In2GeTe4 [No. 82]; r²SCAN and r²SCAN+rVV10 (remark: signs depend on the cell's orientation); electronic contribution to the electro-optic coefficient r51 -7.05 pm/V; electronic contribution to the electro-optic coefficient r41 -0.41 pm/V; electronic contribution to the electro-optic coefficient r13 -7.10 pm/V; electronic contribution to the electro-optic coefficient r63 -0.41 pm/V
Cd4ZnSe5 [No. 160]; r²SCAN and r²SCAN+rVV10 (remark: signs depend on the cell's orientation); electronic contribution to the electro-optic coefficient r33 -4.00 pm/V; electronic contribution to the electro-optic coefficient r22 2.27 pm/V; electronic contribution to the electro-optic coefficient r51 1.44 pm/V; electronic contribution to the electro-optic coefficient r13 1.45 pm/V
InSbSe [No. 8]; r²SCAN and r²SCAN+rVV10 (remark: signs depend on the cell's orientation); electronic contribution to the electro-optic coefficient r33 -4.46 pm/V; electronic contribution to the electro-optic coefficient r51 -1.56 pm/V; electronic contribution to the electro-optic coefficient r42 -0.38 pm/V; electronic contribution to the electro-optic coefficient r21 0.01 pm/V; electronic contribution to the electro-optic coefficient r13 -1.31 pm/V; electronic contribution to the electro-optic coefficient r23 -0.31 pm/V
GeRuS [No. 31]; r2SCAN (remark: signs depend on the cell's orientation); electronic contribution to the electro-optic coefficient r33 3.39 pm/V; electronic contribution to the electro-optic coefficient r51 1.01 pm/V; electronic contribution to the electro-optic coefficient r13 1.28 pm/V; electronic contribution to the electro-optic coefficient r23 -0.01 pm/V; electronic contribution to the electro-optic coefficient r42 -0.01 pm/V
CdZnSe2 [No. 156]; r²SCAN and r²SCAN+rVV10 (remark: signs depend on the cell's orientation); electronic contribution to the electro-optic coefficient r33 -3.44 pm/V; electronic contribution to the electro-optic coefficient r51 0.77 pm/V; electronic contribution to the electro-optic coefficient r13 0.79 pm/V; electronic contribution to the electro-optic coefficient r22 0.12 pm/V
CuZn3InS5 [No. 1]; r2SCAN (remark: signs depend on the cell's orientation); electronic contribution to the electro-optic coefficient r11 -0.70 pm/V; electronic contribution to the electro-optic coefficient r21 0.07 pm/V; electronic contribution to the electro-optic coefficient r31 0.11 pm/V; electronic contribution to the electro-optic coefficient r42 0.66 pm/V; electronic contribution to the electro-optic coefficient r53 0.11 pm/V; electronic contribution to the electro-optic coefficient r23 0.66 pm/V
CaHfGe2O7 [No. 5]; r2SCAN (remark: signs depend on the cell's orientation); electronic contribution to the electro-optic coefficient r43 -0.25 pm/V; electronic contribution to the electro-optic coefficient r41 0.20 pm/V; electronic contribution to the electro-optic coefficient r32 -0.26 pm/V; electronic contribution to the electro-optic coefficient r61 0.25 pm/V; electronic contribution to the electro-optic coefficient r52 0.20 pm/V; electronic contribution to the electro-optic coefficient r22 0.06 pm/V
CaSiN2 [No. 122]; r2SCAN (remark: signs depend on the cell's orientation); electronic contribution to the electro-optic coefficient r63 -0.98 pm/V; electronic contribution to the electro-optic coefficient r41 -1.01 pm/V
K2CaZr(C2O4)4·8H2O [I-4]; r²SCAN and r²SCAN+rVV10 (remark: signs depend on the cell's orientation); electronic contribution to the electro-optic coefficient r13 -0.32 pm/V; electronic contribution to the electro-optic coefficient r51 -0.32 pm/V; electronic contribution to the electro-optic coefficient r41 -0.05 pm/V; electronic contribution to the electro-optic coefficient r63 -0.05 pm/V
In3AlN4 [Cm]; r2SCAN (remark: signs depend on the cell's orientation); electronic contribution to the electro-optic coefficient r21 -1.75 pm/V; electronic contribution to the electro-optic coefficient r33 -2.08 pm/V; electronic contribution to the electro-optic coefficient r23 -1.85 pm/V; electronic contribution to the electro-optic coefficient r62 -1.69 pm/V; electronic contribution to the electro-optic coefficient r13 1.12 pm/V; electronic contribution to the electro-optic coefficient r42 -1.82 pm/V
Sc2P3N7 [No. 113]; r2SCAN (remark: signs depend on the cell's orientation); electronic contribution to the electro-optic coefficient r63 0.12 pm/V; electronic contribution to the electro-optic coefficient r41 0.12 pm/V